Computed values

Fe2CoGa (#123)
functional: r2SCAN
E_form: -0.1 eV/atom

Fe4Ir (#87)
functional: HSE06
remark: doubtful: it includes the strain energy of another functional's geometry
E_form: -0.2 eV/atom

RbPuO(AsO4) (#15)
functional: r2SCAN
E_form: -2.4 eV/atom

Sc2MnCo3 (#164)
functional: RPA@PBEsol
remark: doubtful: it includes the strain energy of another functional's geometry
E_form: -0.2 eV/atom